Computed values

* AlB₂N₃ (I-4m2), -1.6% biaxial strain in the (001) plane: DFT (PBEsol) ε_zz (z normal to the (001) plane) 0.895 %
* ordered Mg₀.₇₅Zn₀.₂₅O (P4/mmm), -1.6% biaxial strain in the (001) plane: DFT (PBEsol) ε_zz (z normal to the (001) plane) 1.272 %
* Ge₂SiC (P-4m2), -1.5% biaxial strain in the (001) plane: DFT (r2SCAN) ε_zz (z normal to the (001) plane) 0.963 %
* CuAu-ordered Ga₀.₅Al₀.₅N, +1.6% biaxial strain in the (001) plane: DFT (PBEsol) ε_zz (z normal to the (001) plane) -1.834 %
* zinc-blende ZnS, +1.6% biaxial strain in the (001) plane: DFT (PBEsol) (remark: doubtful) ε_zz (z normal to the (001) plane) -1.996 %
* rutile GeO₂ (P4₂/mnm), +3% biaxial strain in the (001) plane: DFT (PBEsol) ε_zz (z normal to the (001) plane) -1.648 %
* NaZnAs (P4/nmm), -0.75% biaxial strain in the (001) plane: DFT (PBEsol) ε_zz (z normal to the (001) plane) 0.474 %
* Pb₂SnS₂Se (I4/mmm), +1.5% biaxial strain in the (001) plane: DFT (PBEsol) ε_zz (z normal to the (001) plane) -0.295 %
* gamma-CuTi-type TiAg, +3% biaxial strain in the (001) plane: DFT (PBEsol) ε_zz (z normal to the (001) plane) -3.689 %
* NiSi₃P₄ (I-42m), +1% biaxial strain in the (001) plane: DFT (r2SCAN) ε_zz (z normal to the (001) plane) -0.894 %
* K₂PtBr₄ (P4/mmm), -2% biaxial strain in the (001) plane: DFT (r2SCAN) ε_zz (z normal to the (001) plane) 1.306 %
* Sr₅Si₃ (I4/mcm), +1.5% biaxial strain in the (001) plane: DFT (PBEsol) ε_zz (z normal to the (001) plane) -1.345 %